Calculated properties

Task: estimate the DFT (PBEsol) result for VCu7 (Fm-3m, #225).
Answer: unit cell volume (Z = 4) 377.5 Å³

Q: What does MACE-MPA-0+D3(BJ) (machine-learned potential) give for cubic zinc monoselenide?
A: The unit cell volume (Z = 4) is 182.6 Å³ and the volume per atom is 22.83 Å³.

Task: estimate the MACE-MPA-0 (machine-learned potential) result for Nb4AlN3 (P6_3/mmc, #194).
Answer: unit cell volume (16 atoms) 202.1 Å³

Q: What does r²SCAN+rVV10 give for Cs2CdSe3 (Cc, #9)?
A: The unit cell volume (Z = 4) is 912.7 Å³.